Computed values

Compound; Symmetry; Theory; Remark; Harmonic mean of the directional hole effective masses [m0]
ordered Cs₀.₅K₀.₅Li₂As₀.₅P₀.₅; Pmm2; PBEsol+D3(BJ); doubtful; 0.474